| Formula | Space group | Functional | Result |
|---|---|---|---|
| Zn₄SeTe₂S | No. 8 | DFT-PBEsol | unit cell volume 387.9 Å³; number of atoms in the cell 16 |
| NbRuMo₂ | No. 44 | DFT-HSE06 | unit cell volume 123.6 Å³; number of atoms in the cell 8 |
| TiFe₆Ga₆ | No. 12 | DFT-r2SCAN | unit cell volume 710.3 Å³; number of formula units Z 4 |
| Rb2KCrF6 | Fm-3m | PET-OMat-S (machine-learned potential) | unit cell volume 728.9 Å³; number of formula units Z 4 |
| RbCd₄As₃ | No. 123 | r²SCAN+rVV10 | unit cell volume 211.6 Å³; number of formula units Z 1; volume per atom 26.45 Å³ |
| NaCdSbS₃ | No. 15 | DFT-r2SCAN | unit cell volume 1132 Å³; number of atoms in the cell 48 |
| Sn₇Ge₃PbSi | No. 156 | r²SCAN+SOC | unit cell volume (Z = 1) 373.7 Å³ |
| Hf₃Co₂Cu | No. 123 | DFT-r2SCAN | unit cell volume (6 atoms) 97.14 Å³ |